Calculations on As5La in P21/m, #11 with r2SCAN shifted to the HSE06 gap yield a calculated absorption threshold measured from the band-gap energy of 0.42 eV, a lowest photon energy with direct absorption coefficient α_dir ≥ 10 μm⁻¹ of 1.34 eV, a linear absorption coefficient (direct transitions, 589 nm) of 26 per μm and an ideal solar cell efficiency for a 0.5 μm thick absorber with direct absorption only of 9.5 %.